pyrite-type GeN2 (+1.5% biaxial strain in the (001) plane) was studied in SevenNet-l3i5+D3(BJ) (machine-learned potential), where its elastic strain energy equals 6.206 meV atom⁻¹ and its average in-plane stress (tensile positive) equals 7.207 GPa. A Ge-for-Al substitution (Ge_Al) in AlBiO6Ru2 [R3] (1 in 4) was studied in MS0 (remark: doubtful: it includes the strain energy of another functional's geometry), where its substitution energy equals 3.62 eV. Within DFT-PBEsol, NaGeH3 [P21/m] (remark: doubtful: it relaxed to a cell whose proportions differ from the given one's by over 8%) is found to have a volume of 13.2 Å³ per atom. Within DFT-r2SCAN, Ca6InO8 [Fm-3m] is found to have a mean Bader effective charge Q_B of Ca of 1.55 e, a mean Bader effective charge Q_B of In of 1.85 e and a mean Bader effective charge Q_B of O of -1.39 e. Within r2SCAN+rVV10 with HSE06 band edges, P4/nmm PbBrF(001) covered by R-3m CuCrO2(1-102) is found to have a band offset VBM(CuCrO2) − VBM(PbBrF) of 2.16 eV. Within r2SCAN+rVV10, Ba2RhSb [Amm2] is found to have a bare intraband plasma frequency ħω_p of 1.78 eV, a minimum Drude plasma frequency over polarization directions of 1.08 eV, a lowest volume plasmon energy E_p of 9.39 eV, an α_s (opaque sample) of 56 %, a light transmittance τ_v of a 10 nm layer of 34 % and a hyperbolic bandwidth of 0.05 eV. Within DFT-r2SCAN, TeY5 [P4/mmm] is found to have a NN Y–Te separation of 3.25 angstrom and an Y–Y nearest-neighbor distance of 3.47 angstrom. Al11MgRh [C2/m] was studied in DFT-r2SCAN, where its volume-specific absorption cross-section σ_abs/V of a small sphere in H₂O (400–700 nm) equals 6.8 μm²/μm³ and its volume-specific absorption cross-section σ_abs/V of a small sphere in H₂O (700–1350 nm) equals 1.8 μm²/μm³.